Simulation summary

Cs₂F₆NaNp (Fm-3m) by r²SCAN → magnetic moment at the Np site 3.41 μB
B₁₀La₂O₁₉Y (C2) by r²SCAN → magnetic moment at the La site 0.16 μB, magnetic moment at the Y site 0.15 μB
BaCa₂Sr₃ (Cmcm) by r²SCAN → magnetic moment at the Ca site 0.08 μB
C₁₄H₂₈CoN₂O₁₆P₄ (P-1) by r2SCAN+rVV10 → magnetic moment at the Co site 2.61 μB
CuTi₂Zn (P4/mmm) by r²SCAN → magnetic moment at the Ti site 0.70 μB, magnetic moment at the Cu site 0.07 μB
Cl₆NpSnTl (P-31c) by r2SCAN+U → magnetic moment at the Np site 3.71 μB
Hf₄NbScSi₄ (P4/m) by r²SCAN → magnetic moment at the Sc site 0.15 μB, magnetic moment at the Hf site 0.05 μB
CdK₄O₁₂Pu₃ (Im-3m) by r2SCAN+U → magnetic moment at the Pu site 1.99 μB
Fe6Ga2N (P4/mmm) by r²SCAN → magnetic moment at the Ga site -0.04 μB, magnetic moment at the N site -0.04 μB
S₂Se₄Ta₂Ti (P3m1) by r2SCAN+rVV10 → magnetic moment at the Ti site -0.04 μB
Al₉Pt₃Y₂ (C2/c) by r²SCAN → magnetic moment at the Y site 0.16 μB
F₈Li₄U (Pnma) by r2SCAN+U → magnetic moment at the U site 1.66 μB